Simulation summary

| crystal | symmetry | functional | result |
|---|---|---|---|
| Li2Ba3TaO6 | P-3m1 | r²SCAN | reflectance (λ = 450 nm) 11 %; reflectance (λ = 550 nm) 10 %; reflectance (λ = 633 nm) 9 %; reflectance (λ = 650 nm) 9 % |
| F-43m InSb(100) on P-3m1 La2O3(0001) | - | r²SCAN+rVV10 | work of separation 0.57 J m⁻²; shortest film–substrate distance 2.17 Å; interfacial dipole energy 0.87 eV |